Calculated properties

Calculations on Au4CuGa3Sr2 (P-4m2) with DFT-r2SCAN yield a hyperbolic window width of 0.00 eV and an average interband dielectric loss factor ε″ over the 800–2500 nm band of 32.

With DFT-r2SCAN, we obtain for MgPd2Si2 (Fmmm) a hyperbolic window width of 0.00 eV and an average interband dielectric loss factor ε″ over the 800–2500 nm band of 31.

With DFT-r2SCAN, we obtain for Cu8Zn2Al (Immm) a hyperbolic window width of 0.00 eV and an average interband dielectric loss factor ε″ over the 800–2500 nm band of 27.

Calculations on Mg2PdPt (I4/mmm) with DFT-r2SCAN yield a hyperbolic window width of 0.00 eV and an average interband dielectric loss factor ε″ over the 800–2500 nm band of 29.

With r2SCAN+rVV10, we obtain for Po2Se3 (C2/m) a hyperbolic window width of 0.77 eV and an average interband dielectric loss factor ε″ over the 800–2500 nm band of 28.

Calculations on Pd3SbZn (P21/m) with DFT-r2SCAN yield a hyperbolic window width of 0.00 eV and an average interband dielectric loss factor ε″ over the 800–2500 nm band of 27.

With DFT-r2SCAN, we obtain for BaO4PdSr (I4mm) a hyperbolic window width of 0.14 eV and an average interband dielectric loss factor ε″ over the 800–2500 nm band of 7.3.

Calculations on Ag2Ga7Sr3 (R-3m) with DFT-r2SCAN yield a hyperbolic window width of 0.00 eV and an average interband dielectric loss factor ε″ over the 800–2500 nm band of 45.

Calculations on LaPt2Si2 (P4/nmm) with DFT-r2SCAN yield a hyperbolic window width of 0.00 eV and an average interband dielectric loss factor ε″ over the 800–2500 nm band of 29.

With DFT-r2SCAN, we obtain for Ga6Ru5 (Immm) a hyperbolic window width of 0.00 eV and an average interband dielectric loss factor ε″ over the 800–2500 nm band of 29.

Calculations on La2ZnIn (P4/mmm) with DFT-r2SCAN yield a hyperbolic window width of 0.00 eV and an average interband dielectric loss factor ε″ over the 800–2500 nm band of 33.

Calculations on InMg2 (Pnma) with DFT-r2SCAN yield a hyperbolic window width of 0.00 eV and an average interband dielectric loss factor ε″ over the 800–2500 nm band of 74.

Calculations on Cu3Zn2Si (P63/mmc) with DFT-r2SCAN yield a hyperbolic window width of 0.00 eV and an average interband dielectric loss factor ε″ over the 800–2500 nm band of 28.

Calculations on CNb2Sn MAX phase (P63/mmc) with DFT-r2SCAN yield a hyperbolic window width of 0.00 eV and an average interband dielectric loss factor ε″ over the 800–2500 nm band of 36.

Calculations on AlHf2Zn2 (Cmmm) with DFT-r2SCAN yield a hyperbolic window width of 0.00 eV and an average interband dielectric loss factor ε″ over the 800–2500 nm band of 38.

With DFT-r2SCAN, we obtain for In6ScZr (P4/mmm) a hyperbolic window width of 0.00 eV and an average interband dielectric loss factor ε″ over the 800–2500 nm band of 31.

Calculations on Ge2IrPtSr (P4/nmm) with DFT-r2SCAN yield a hyperbolic window width of 0.00 eV and an average interband dielectric loss factor ε″ over the 800–2500 nm band of 32.

With DFT-r2SCAN, we obtain for La2Pd4GaP3 (P-4m2) a hyperbolic window width of 0.00 eV and an average interband dielectric loss factor ε″ over the 800–2500 nm band of 25.

Calculations on ordered Zr0.5Ti0.5Cu (P4/mmm) with DFT-r2SCAN yield a hyperbolic window width of 0.00 eV and an average interband dielectric loss factor ε″ over the 800–2500 nm band of 41.